Calculations on MnTiSe3 (P2_1/m) with r²SCAN + spin-orbit coupling yield a m_orb(Mn) for M ∥ b of 0.010 μB, a m_orb(Ti) for M ∥ b of -0.011 μB, a manganese orbital moment m_orb for the [0.47 0 1] spin direction of 0.010 μB and a titanium orbital moment m_orb for the [0.47 0 1] spin direction of -0.002 μB.

With HSE06+D3, we obtain for ordered W0.5Mo0.5S2 (Pm) a net magnetic moment μ of 0.00 μ_B/atom.

With r²SCAN+rVV10, we obtain for Zr3TaSe8 (R-3m) an imaginary dielectric function ε_2 (interband only) at 0.5 eV of 2.8, an imaginary dielectric function ε_2 (interband only) at 0.75 eV of 0.80, an imaginary dielectric function ε_2 (interband only) at 1 eV of 0.54, an imaginary dielectric function ε_2 (interband only) at 1.25 eV of 3.2, an imaginary dielectric function ε_2 (interband only) at 1.5 eV of 6.3 and an imaginary dielectric function ε_2 (interband only) at 2 eV of 16.

With r²SCAN, we obtain for Fe18CoGa4Te4 (P4/mmm) a Wulff-averaged surface energy of 0.98 J/m^2, a flatness of the minimum-surface-energy crystal shape of 1, a crystal elongation from the Wulff construction of 1.58 and a formation energy of a 5-nanometer particle of 0.103 eV atom⁻¹.

With r²SCAN, we obtain for CoRh3Zn2 (P4/mmm) an energy width ΔE of the hyperbolic window of 0.00 eV and a mean interband ε″ (800–2500 nm) of 38.

With r²SCAN, we obtain for Zr3NiAl2C (Fd-3m) a magnitude of the Ni quadrupole coupling constant of 1.36 MHz, a highest pure quadrupole resonance frequency of nickel of 0.680 MHz, an electric field gradient (EFG) V_zz at aluminum nuclei of -0.08 ×10²¹ V/m², an Al quadrupolar asymmetry parameter η_Q of 0.00, a magnitude of the Al quadrupole coupling constant of 0.274 MHz and a highest pure quadrupole resonance frequency of aluminum of 0.082 MHz.

Calculations on Au5Ag6Cu (Immm) with PBEsol yield a lowest q = 0 optical phonon frequency ν_opt (minus sign if imaginary) of 53.13 1/cm.

With r²SCAN, we obtain for EuCuAs (P6_3/mmc) a percent change in lattice parameter a per 1% change in volume of 0.24 and a percent change in lattice parameter c per 1% change in volume of 0.53.